DFT results

At the vdW-DF2 level, sulvanite Cu<sub>3</sub>VS<sub>4</sub> shows a volume of the unit cell (8 atoms) of 174.0 Å³.